Computed values

Task: estimate the r2SCAN result for Se in place of Ge or Si at the interface of PtSi(110) on Si0.5Ge0.5(111) (1.25×10¹⁴ per cm²) (remark: the Fermi level reaches a band edge; an idealized interface; this method failed its lab check).
Answer: shift of the electron barrier (doped less clean) -0.09 eV

Task: estimate the r²SCAN+rVV10 result for CuLuTe2 in P3m1, #156.
Answer: density 7.58 g/cm³, energy above competing phases 37 meV/atom and cohesive energy 4.37 eV/atom

Q: What does SevenNet-0 (machine-learned potential) give for AsCaInO in P63mc, #186?
A: The elastic constant C44 is 21.11 GPa, the Poisson's ratio (Hill average) is 0.279, the longitudinal speed of sound in a polycrystal is 3.970 km/s, the transverse speed of sound in a polycrystal is 2.199 km/s and the elastic Debye temperature is 259.6 K.

Task: estimate the r²SCAN+rVV10 result for amorphous Hf70Te30 oxide (remark: a learned potential made the glass).
Answer: Cahill-Pohl minimum thermal conductivity at 300 K 0.78 W/(m K), Cahill-Pohl minimum thermal conductivity at high temperature 0.84 W/(m K), longitudinal speed of sound 4.15 km/s and transverse speed of sound 2.25 km/s

Task: estimate the r²SCAN+U result for AgMnO8P2 in P-1, #2.
Answer: elastic constant (C44) 39.0 GPa, elastic constant (C55) 43.3 GPa, elastic constant (C66) 62.6 GPa, elastic constant (C14) 28.1 GPa, elastic constant (C15) 26.9 GPa and elastic constant (C16) 14.4 GPa

Task: estimate the r2SCAN result for LiO14V8 in Pm, #6.
Answer: formation energy -2.46 eV per atom

Task: estimate the HSE06 result for N2NiO6 in Pmn21, #31.
Answer: sizes of the largest moments within atomic spheres (Ni) 1.71 μB

Q: What does r2SCAN give for Ru2TiY in P4/mmm, #123?
A: The states at the Fermi level per eV per atom of its element (Y 4d) is 0.30, the states at the Fermi level per eV per atom of its element (Ti 3d) is 0.31 and the states at the Fermi level per eV per atom of its element (Ru 4d) is 0.29.

Task: estimate the LDA+U result for a Br substitutional on O in 2H-CuO2Y (substitution level 1/16).
Answer: net spin moment of the cell 0.999 μB and largest spin moment on one atom 0.188 μB

Task: estimate the r²SCAN+rVV10 result for Cd2Rb2SrTe4 in C2/m, #12.
Answer: hole mass (at 3° from c) 0.37 m_e, hole mass (along b) 1.6 m_e and hole mass (at 3° from the normal to the bc plane) 5.7 m_e

Q: What does r2SCAN give for Ba7F8In2Se6 in C2/m, #12?
A: The formation energy is -2.99 eV per atom.

Task: estimate the HSE06 result for a neutral Si antisite on the Ge site (14-fold site) in Ge3Si3Ta2W in C2, #5 (supercell of 27 atoms).
Answer: density of states within about 0.4 eV of the Fermi level 0.215 states/eV per atom

Q: What does r²SCAN with HSE06 band edges give for S on Zn's site in Zn4Se3S in P-43m?
A: The transition level above valence band (-1/-2) is 1.71 eV and the transition level below conduction band (-1/-2) is 0.87 eV.

Q: What does r²SCAN+U give for Co2NaO6Te in R3, #146?
A: The volume is 10.9 Å³ per atom.

Q: What does r²SCAN+rVV10 give for MgSn2Se4 in C2/m (remark: without LO-TO splitting)?
A: The highest zone-center phonon is 221 cm⁻¹.

Q: What does r²SCAN+rVV10 give for CaS3Sr2 in Immm, #71?
A: The electron density of states mass is 1.0 m_e, the effective density of conduction states at 300 K is 2.5e+19 per cm³, the distance to the next conduction band is 0.70 eV, the hole mass is 0.92 m_e, the hole density of states mass is 1.8 m_e and the effective density of valence states at 300 K is 5.8e+19 per cm³.